{"compound": "CsCa(CO3)F", "space_group": "P-62m", "method": "r²SCAN", "conduction-band density-of-states effective mass [m0]": 0.57, "conduction band effective density of states Nc at 300 K [cm⁻³]": 1.1e+19, "E_CB2 − E_CB1 [eV]": 0.45, "hole mass [m0]": 7.0, "hole DOS mass mdh [m0]": 6.1, "valence band effective density of states Nv at 300 K [cm⁻³]": 3.8e+20}
{"compound": "Fr3Pb2F7", "space_group": "I4/mmm", "method": "r²SCAN", "conduction-band density-of-states effective mass [m0]": 0.99, "conduction band effective density of states Nc at 300 K [cm⁻³]": 2.5e+19, "E_CB2 − E_CB1 [eV]": 0.00, "hole mass [m0]": 0.63, "hole DOS mass mdh [m0]": 1.3, "valence band effective density of states Nv at 300 K [cm⁻³]": 3.5e+19}
{"compound": "Rb2AgBaCl5", "space_group": "Cmc2_1", "method": "r²SCAN+rVV10", "conduction-band density-of-states effective mass [m0]": 0.47, "conduction band effective density of states Nc at 300 K [cm⁻³]": 8.2e+18, "E_CB2 − E_CB1 [eV]": 0.59, "hole mass [m0]": 4.5, "hole DOS mass mdh [m0]": 7.7, "valence band effective density of states Nv at 300 K [cm⁻³]": 5.4e+20}
{"compound": "Cu2In2O5", "space_group": "P2/c", "method": "r²SCAN", "conduction-band density-of-states effective mass [m0]": 0.31, "conduction band effective density of states Nc at 300 K [cm⁻³]": 4.2e+18, "gap to the next-higher conduction band in the same spin channel [eV]": 0.29, "energy of the opposite-spin conduction band minimum above the CBM [eV]": 0.00, "hole mass [m0]": 6.5, "hole DOS mass mdh [m0]": 6.0}
{"compound": "Na2SrThBr8", "space_group": "P2/m", "method": "r²SCAN+rVV10", "conduction-band density-of-states effective mass [m0]": 21, "conduction band effective density of states Nc at 300 K [cm⁻³]": 2.5e+21, "E_CB2 − E_CB1 [eV]": 0.01, "hole mass [m0]": 8.6, "hole DOS mass mdh [m0]": 10, "valence band effective density of states Nv at 300 K [cm⁻³]": 8.1e+20}
{"compound": "CaBiInCl6", "space_group": "P-31c", "method": "r²SCAN+rVV10", "conduction-band density-of-states effective mass [m0]": 4.6, "conduction band effective density of states Nc at 300 K [cm⁻³]": 2.5e+20, "E_CB2 − E_CB1 [eV]": 0.00, "hole mass [m0]": 1.8, "hole DOS mass mdh [m0]": 1.6, "valence band effective density of states Nv at 300 K [cm⁻³]": 5.2e+19}
{"compound": "Ba2Fe6O11", "space_group": "Pnnm", "method": "r²SCAN+U", "conduction-band density-of-states effective mass [m0]": 13, "conduction band effective density of states Nc at 300 K [cm⁻³]": 1.1e+21, "gap to the next-higher conduction band in the same spin channel [eV]": 0.00, "hole DOS mass mdh [m0]": 13, "valence band effective density of states Nv at 300 K [cm⁻³]": 1.1e+21, "VB1–VB2 splitting in the spin channel of the VBM [eV]": 0.02}
{"compound": "LiB2AsO6", "space_group": "R-3", "method": "r²SCAN", "conduction-band density-of-states effective mass [m0]": 1.1, "conduction band effective density of states Nc at 300 K [cm⁻³]": 2.9e+19, "E_CB2 − E_CB1 [eV]": 3.75, "hole mass [m0]": 2.8, "hole DOS mass mdh [m0]": 8.4, "valence band effective density of states Nv at 300 K [cm⁻³]": 6.1e+20}
{"compound": "K2CeBr2Cl4", "space_group": "C2/m", "method": "r²SCAN+rVV10", "conduction-band density-of-states effective mass [m0]": 41, "conduction band effective density of states Nc at 300 K [cm⁻³]": 6.6e+21, "E_CB2 − E_CB1 [eV]": 0.17, "hole mass [m0]": 5.5, "hole DOS mass mdh [m0]": 15, "valence band effective density of states Nv at 300 K [cm⁻³]": 1.4e+21}
{"compound": "C6H15NO4", "space_group": "C2", "method": "r²SCAN+rVV10", "conduction-band density-of-states effective mass [m0]": 5.0, "conduction band effective density of states Nc at 300 K [cm⁻³]": 2.8e+20, "E_CB2 − E_CB1 [eV]": 0.47, "hole mass [m0]": 33, "hole DOS mass mdh [m0]": 18, "valence band effective density of states Nv at 300 K [cm⁻³]": 1.9e+21}
{"compound": "AcAlV2O8", "space_group": "P-3m1", "method": "r²SCAN", "conduction-band density-of-states effective mass [m0]": 15, "conduction band effective density of states Nc at 300 K [cm⁻³]": 1.5e+21, "E_CB2 − E_CB1 [eV]": 0.00, "hole mass [m0]": 2.1, "hole DOS mass mdh [m0]": 3.5, "valence band effective density of states Nv at 300 K [cm⁻³]": 1.7e+20}
{"compound": "CuMgAs2O7", "space_group": "P2_1/c", "method": "r²SCAN", "conduction-band density-of-states effective mass [m0]": 18, "conduction band effective density of states Nc at 300 K [cm⁻³]": 1.9e+21, "gap to the next-higher conduction band in the same spin channel [eV]": 0.00, "hole DOS mass mdh [m0]": 19, "valence band effective density of states Nv at 300 K [cm⁻³]": 2.1e+21, "VB1–VB2 splitting in the spin channel of the VBM [eV]": 0.00}
{"compound": "8H-ZnS", "method": "r²SCAN", "conduction-band density-of-states effective mass [m0]": 0.20, "conduction band effective density of states Nc at 300 K [cm⁻³]": 2.2e+18, "E_CB2 − E_CB1 [eV]": 0.43, "hole mass [m0]": 1.1, "hole DOS mass mdh [m0]": 1.9, "valence band effective density of states Nv at 300 K [cm⁻³]": 6.5e+19, "observed": "ZnS (phase not stated): hole mass = 0.58 m_e (300 K, zincblende and wurtzite not distinguished)"}
{"compound": "Li5NiOF5", "space_group": "P4/mmm", "method": "r²SCAN+U", "conduction-band density-of-states effective mass [m0]": 11, "conduction band effective density of states Nc at 300 K [cm⁻³]": 9.6e+20, "gap to the next-higher conduction band in the same spin channel [eV]": 0.16, "hole mass [m0]": 0.85, "hole DOS mass mdh [m0]": 1.6, "valence band effective density of states Nv at 300 K [cm⁻³]": 5e+19}
{"compound": "AcFePoO6", "space_group": "P-31c", "method": "r²SCAN+U", "conduction-band density-of-states effective mass [m0]": 0.80, "conduction band effective density of states Nc at 300 K [cm⁻³]": 1.8e+19, "gap to the next-higher conduction band in the same spin channel [eV]": 0.15, "hole mass [m0]": 6.4, "hole DOS mass mdh [m0]": 9.0, "valence band effective density of states Nv at 300 K [cm⁻³]": 6.8e+20}
{"compound": "Zn2TiO4", "space_group": "C2", "method": "r²SCAN", "conduction-band density-of-states effective mass [m0]": 1.8, "conduction band effective density of states Nc at 300 K [cm⁻³]": 5.9e+19, "E_CB2 − E_CB1 [eV]": 0.19, "hole mass [m0]": 5.2, "hole DOS mass mdh [m0]": 4.4, "valence band effective density of states Nv at 300 K [cm⁻³]": 2.3e+20}